{"formula": "InScTe3", "sg": "Cmc2_1", "xc": "G0W0@r²SCAN (with r²SCAN's spin-orbit coupling added)", "calculated excess of the least direct gap over the band gap by G0W0 with spin-orbit coupling [eV]": 0.10}
{"formula": "TlSrNpBr6", "sg": "P-31c", "xc": "r²SCAN+U", "field gradient Vzz (Br) [×10²¹ V/m²]": -7.82, "field gradient's asymmetry (Br)": 0.73, "quadrupole coupling size (Br) [MHz]": 58.4, "highest NQR line (Br) [MHz]": 31.7}
{"formula": "thiospinel Zr2CuS4", "xc": "DFT-r2SCAN", "plasma energy [eV]": 3.2, "root mean square Fermi speed [×10⁶ m/s]": 0.45, "coupling weighted logarithmic mean phonon energy [meV]": 18, "coupling weighted root mean square phonon energy [meV]": 23, "lambda times mean square phonon energy [meV²]": 260, "phonon energy below which half of lambda lies [meV]": 18}
{"formula": "Cd2SeTe", "sg": "P4/nmm", "xc": "HSEsol", "calculated band gap [eV]": 0.00}
{"formula": "Al3P2As", "sg": "I-4m2", "xc": "PET-MAD-S 1.6 (machine-learned potential)", "remark": "without LO-TO splitting", "highest zone-center phonon [cm⁻¹]": 444}
{"formula": "Rh6SrSiAs3", "sg": "P-6m2", "xc": "DFT-r2SCAN", "field gradient Vzz (Sr) [×10²¹ V/m²]": -1.58, "field gradient's asymmetry (Sr)": 0.00, "quadrupole coupling size (Sr) [MHz]": 11.7, "highest NQR line (Sr) [MHz]": 1.94, "field gradient Vzz (Si) [×10²¹ V/m²]": -0.40, "field gradient's asymmetry (Si)": 0.00}
{"formula": "Pd4Co5", "sg": "I4/mmm", "xc": "DFT-r2SCAN", "magnetic moment [μB per atom]": 1.21}
{"formula": "Au3Rh2Hf3", "sg": "P-62m", "xc": "DFT-r2SCAN", "width of hyperbolic range [eV]": 0.00, "mean interband ε2 from 800 to 2500 nm": 43}
{"formula": "MnH2CPO6", "sg": "C2/m", "xc": "r²SCAN+U", "distance to the next valence band of its spin [eV]": 0.00}
{"formula": "Hg3MgSe4", "sg": "P-43m", "case": "Hg antisite on the Se site (Hg(Se)), defect formation energy minimized over growth conditions", "xc": "r²SCAN+rVV10 with HSE06 band edges", "formation energy with Fermi level in mid gap [eV]": 0.46}
{"formula": "Zn3AuBa", "sg": "I4mm", "xc": "DFT-r2SCAN", "electrons per atom (filled shells, Ba 5p)": 6.0, "band centre from the Fermi level (filled shells, Ba 5p) [eV]": -13.69, "electrons per atom (filled shells, Au 5d)": 9.8, "band centre from the Fermi level (filled shells, Au 5d) [eV]": -4.77, "electrons per atom (filled shells, Zn 3d)": 10, "band centre from the Fermi level (filled shells, Zn 3d) [eV]": -7.46}
{"formula": "Pd3Sr2AsP2", "sg": "Immm", "xc": "DFT-r2SCAN", "bulk modulus [GPa]": 94}
{"formula": "ZnSeO3(010) surface", "sg": "Pbca", "case": "top layer O, then Se, from the bulk band edges", "xc": "DFT-r2SCAN", "surface ionization energy [eV]": 6.70}
{"formula": "V3SrO7", "sg": "Pnma", "case": "Sr 3d5/2", "xc": "DFT-HSE06", "binding energy from the valence band top [eV]": 130.76}
{"formula": "Al16Fe7Ti6", "sg": "Fm-3m", "xc": "PBEsol+DMFT at 600 K with a fixed double counting", "magnetic ions' share of the states at the poorer edge of the gap by DMFT, taken as 0 if there is no gap or a wide band sets it [%]": 0.00}
{"formula": "PdSb2O6", "sg": "P-31m", "xc": "DFT-r2SCAN", "electrons per atom (filled shells, O 2p)": 5.0, "band centre from the valence band top (filled shells, O 2p) [eV]": -3.27}